Compound  Symmetry  Theory  Remark  Formation energy [eV per atom]
CaSr4Te5  I4/mmm, no. 139  HSE06 hybrid DFT  -  -1.93
NiCe2S4  P21/m, no. 11  r2SCAN meta-GGA  -  -1.81
Ti3Sc2Ge4  P21/c, no. 14  r2SCAN meta-GGA  -  -0.86
Ru6TaHf2Sc3  Cmmm, no. 65  optB88-vdW  doubtful: it includes the strain energy of another functional's geometry  -0.72